Computed values

r2SCAN run on Co2ZnGe [Fm-3m] (remark: metallic, and in good metals electrons carry most of the heat) finished: K/μ = 2.23, vl = 5.70 km/s, shear sound velocity = 3.02 km/s, Debye-averaged speed of sound = 3.37 km/s, characteristic Debye temperature Θ = 445 K, minimum lattice thermal conductivity = 1.3 W/(m·K)